Calculated properties

Within r²SCAN with HSE06 band edges, an Er atom occupying a Ge lattice site in Ge2ON2 (No. 36) (chemical potentials set by the host's decomposition products) (remark: further charges may be stable) is found to have a ΔE_f(q = 0) with the Fermi energy at the VBM of 5.53 eV and a ΔE_f(q = -1) with the Fermi energy at the VBM of 6.96 eV.

Within DD-r²SCANH, Be2Ge2P3Sb (C2) is found to have a theoretical bandgap of 1.0 eV.